First-principles data

At the r²SCAN level, USc₂Zr₂Pt₅ in #63 shows a conventional cell volume of 786.8 Å³, a number of atoms in the cell of 40 and a volume per atom of 19.67 Å³.